{"formula": "WCrO₆", "sg": "P4/mmm, tetragonal", "xc": "MACE-MPA-0 (machine-learned potential)", "unit-cell volume (8 atoms) [Å³]": 110.2}
{"formula": "Sc₃Rh₄In", "sg": "Im3̄m, cubic", "xc": "DFT-r2SCAN", "volume of the unit cell [Å³]": 261.8, "number of formula units Z": 2, "volume per atom [Å³]": 16.36}
{"formula": "CaCu16Be7SnSi7Te32", "sg": "P-42m", "xc": "HSEsol", "unit cell volume (Z = 1) [Å³]": 1615}
{"formula": "Pr3Si2", "sg": "P4/mbm", "xc": "DFT-r2SCAN", "volume of the conventional unit cell (Z = 2) [Å³]": 272.3}
{"formula": "GaS", "sg": "R3̄m, rhombohedral", "xc": "r2SCAN+D3(BJ)", "unit cell volume (hexagonal axes, 12 atoms) [Å³]": 258.1}
{"formula": "enargite-type Cu₃PS₄", "xc": "r2SCAN+rVV10", "conventional cell volume (16 atoms) [Å³]": 270.9}
{"formula": "zinc-blende AlAs", "sg": "F-43m", "xc": "TPSS", "volume of the unit cell (Z = 4) [Å³]": 185.9, "volume per atom [Å³]": 23.24}
{"formula": "Sn₃PbTe₄", "sg": "Pm3̄m, cubic", "xc": "DFT-PBEsol", "conventional cell volume (8 atoms) [Å³]": 252.8}
{"formula": "Li₄VO₄F", "sg": "Cc, monoclinic", "xc": "PBE+U", "unit-cell volume (Z = 4) [Å³]": 460.4, "volume per atom [Å³]": 11.51}
{"formula": "Dy₂Hg₂Sn", "sg": "P4/mbm, tetragonal", "xc": "DFT-r2SCAN", "unit cell volume (10 atoms) [Å³]": 253.1}
{"formula": "Zr3Pt3Sb4", "sg": "I-43d", "xc": "DFT-r2SCAN", "unit cell volume (Z = 4) [Å³]": 843.2}
{"formula": "Ag₁₆Hg₇RuSi₈O₃₂", "sg": "P1, triclinic", "xc": "r2SCANh", "unit cell volume [Å³]": 903.7, "number of atoms in the cell": 64}
{"formula": "LiTiPdGa", "sg": "F4̄3m, cubic", "xc": "WC", "unit cell volume (Z = 4) [Å³]": 224.6}
{"formula": "SnGe₂Si₂", "sg": "Cm, monoclinic", "xc": "DFT-r2SCAN", "unit cell volume [Å³]": 476.1, "number of formula units Z": 4}
{"formula": "NaCl-type InAs", "xc": "GFN1-xTB (tight binding)", "volume of the unit cell [Å³]": 156.1, "number of formula units Z": 4}
{"formula": "PdPb₄", "sg": "Ccce, orthorhombic", "xc": "DFT-PBE", "cell volume [Å³]": 583.9, "number of formula units Z": 4}
{"formula": "Mg₂Cu", "sg": "Fddd, orthorhombic", "xc": "PET-MAD (a learned potential that was trained on r2SCAN), at its own relaxed structure and not DFT's", "cell volume V [Å³]": 851.5, "number of formula units Z": 16}
{"formula": "VGa₂", "sg": "P6₂22, hexagonal", "xc": "r2SCAN+rVV10", "volume of the conventional unit cell (Z = 3) [Å³]": 132.0}
{"formula": "Zn₃STe₂", "sg": "I4̄m2, tetragonal", "xc": "DFT-PBE", "cell volume V (12 atoms) [Å³]": 312.0}
{"formula": "Zr2SiAsTe2", "sg": "P-4m2", "xc": "optB86b-vdW", "cell volume (6 atoms) [Å³]": 137.8}
{"formula": "Pr2Pd2Ag", "sg": "P4/mbm", "xc": "DFT-r2SCAN", "cell volume [Å³]": 236.3, "number of formula units Z": 2}
{"formula": "BaLa₂Ir₂H₁₂Te", "sg": "C2/m, monoclinic", "xc": "DFT-r2SCAN", "cell volume (Z = 2) [Å³]": 469.1, "volume per atom [Å³]": 13.03}
{"formula": "Pb₂CaB₆O₁₂", "sg": "R3̄, rhombohedral", "xc": "MACE-MPA-0 (machine-learned potential)", "unit cell volume (hexagonal axes) [Å³]": 785.1, "number of formula units Z": 3}
{"formula": "AlGa₃P₄", "sg": "P4̄3m, cubic", "xc": "MS2", "unit-cell volume [Å³]": 165.3, "number of formula units Z": 1}
{"formula": "Te2AsPCl2", "sg": "Pm", "xc": "r2SCAN+D3(BJ)", "unit cell volume (Z = 1) [Å³]": 159.4}
{"formula": "hexagonal delafossite YCuO₂", "xc": "DFT-r2SCAN", "volume of the unit cell (8 atoms) [Å³]": 122.7}
{"formula": "IrAg₂Cu₂Al₅", "sg": "Cm, monoclinic", "xc": "DFT-PBEsol", "unit cell volume [Å³]": 305.9, "number of formula units Z": 2, "volume per atom [Å³]": 15.29}
{"formula": "Pt5Se4", "sg": "P21/c", "xc": "DFT-PBE", "unit cell volume [Å³]": 345.4, "number of formula units Z": 2}
{"formula": "Ba₂IrO₆", "sg": "Fm3̄m, cubic", "xc": "DFT-HSE06", "cell volume V (36 atoms) [Å³]": 548.0, "volume per atom [Å³]": 15.22}
{"formula": "NbMo3Te8", "sg": "P-6m2", "xc": "rev-vdW-DF2", "unit cell volume (Z = 1) [Å³]": 307.7, "volume per atom [Å³]": 25.64}
{"formula": "AgPtNiZn", "sg": "I4̄m2, tetragonal", "xc": "PET-OMat-S (machine-learned potential)", "unit cell volume (Z = 2) [Å³]": 115.9}
{"formula": "NiPdRh4S8", "sg": "F-43m", "xc": "DFT-PBE", "cell volume V [Å³]": 954.5, "number of atoms in the cell": 56}